- BaAg2SiSe2Te2 (Fmm2): HSE12s calculated minimum direct band gap 1.441 eV